Simulation summary

Crystal & Symmetry & Functional & Result \\
\hline
MgAgCd2 & Pmmn, no. 59 & r2SCAN & EFG V_zz (Mg) -0.21 ×10²¹ V/m²; η_Q(Mg) 0.75; Mg quadrupolar coupling magnitude 1.02 MHz; highest ν_NQR(Mg) 0.282 MHz; EFG V_zz (Ag) -0.71 ×10²¹ V/m²; η_Q(Ag) 0.59 \\
C14H14O2S & Pc, no. 7 & r2SCAN+rVV10 & EFG V_zz (S) -1.80 ×10²¹ V/m²; η_Q(S) 0.35; S quadrupolar coupling magnitude 3.01 MHz; highest ν_NQR(S) 1.54 MHz \\
TiZn2Si & P4/mmm, no. 123 & r2SCAN & EFG V_zz (Ti) -1.12 ×10²¹ V/m²; η_Q(Ti) 0.00; Ti quadrupolar coupling magnitude 6.67 MHz; highest ν_NQR(Ti) 1.43 MHz; EFG V_zz (Zn) 4.29 ×10²¹ V/m²; η_Q(Zn) 0.91 \\
La3ScIn2 & Cmmm, no. 65 & r2SCAN & EFG V_zz (Sc) 1.67 ×10²¹ V/m²; η_Q(Sc) 0.98; Sc quadrupolar coupling magnitude 8.87 MHz; highest ν_NQR(Sc) 1.70 MHz; EFG V_zz (In) -3.73 ×10²¹ V/m²; η_Q(In) 0.51 \\